Computed values

At the r2SCAN+rVV10 level, monoclinic BaSe₃Ti (space group No. 12) shows a Ti–Se nearest-neighbor distance of 2.54 Å and a Ba–Se nearest-neighbor distance of 3.29 Å. At the r²SCAN level, cubic Al₆Ca₄O₁₆W (space group No. 217) shows an E_coh of 6.26 eV atom⁻¹. At the r²SCAN level, tetragonal AgAl₃Sr (space group No. 107) shows a L* of 80, an a* coordinate in CIELAB color space of 3, a CIELAB b* of 3 and a C* (CIELAB color) of 5. At the r²SCAN level, orthorhombic C₂Nb₂Zr (space group No. 71) shows a resistivity ρ_a at room temperature of 12 μΩ-cm, a b-axis resistivity at room temperature of 16 μΩ-cm and an electrical resistivity along the c axis at room temperature of 44 μΩ-cm. At the r2SCAN+rVV10 level, orthorhombic Ba₂OSnSr (space group No. 74) shows a mean Bader basin volume V_Bader of Ba of 28.4 Å³, a mean Bader basin volume V_Bader of Sr of 21.7 Å³, a mean Bader basin volume V_Bader of Sn of 57.6 Å³ and a mean Bader basin volume V_Bader of O of 16.6 Å³. According to r²SCAN, GdSnO (space group P4/nmm) has a bulk modulus B_0 of 76 GPa. At the r2SCAN+rVV10 level, Fm-3m Cu(100) on P63/mmc Sc2O2S(0001) (remark: this method failed a lab check: work of separation) shows a work of separation of 0.891 J/m^2. At the HSE level, trigonal K₃O₉Os₂Y (space group No. 164) shows a largest unsigned sphere-projected magnetic moment among osmium sites of 0.71 μB.